MgSrF4 (space group Cmc21), scandium substituting for magnesium by r2SCAN with HSE06 band edges => 300 K emission peak width (FWHM) for capture of a VBM hole by the 0 charge state 0.85 eV
MnAgAuZn (space group F-43m) by r²SCAN => elastic stiffness constant C11 122 GPa, elastic stiffness constant C12 112 GPa, elastic stiffness constant C44 65.0 GPa